DFT results

## C<sub>2</sub>H<sub>7</sub>N (space group P2<sub>1</sub>/c)
r2SCAN+rVV10 shifted to the HSE06 gap results
E<sub>onset</sub> (direct absorption, α = 1/μm): 6.77 eV
computed onset–gap separation (E<sub>onset</sub> − E<sub>gap</sub>): 0.01 eV
E<sub>onset</sub> (direct absorption, α = 10/μm): 7.25 eV
linear absorption coefficient (direct transitions, 589 nm): 0.00 per μm
maximum theoretical PV efficiency for a 0.5-micrometer-thick absorber (direct absorption only): 0.0 %

## K2Np3O8(TeO3)2 (space group P-1)
r2SCAN shifted to the HSE06 gap results
E<sub>onset</sub> (direct absorption, α = 1/μm): 3.70 eV
computed onset–gap separation (E<sub>onset</sub> − E<sub>gap</sub>): 0.36 eV
E<sub>onset</sub> (direct absorption, α = 10/μm): 4.56 eV
linear absorption coefficient (direct transitions, 589 nm): 0.00 per μm
maximum theoretical PV efficiency for a 0.5-micrometer-thick absorber (direct absorption only): 0.7 %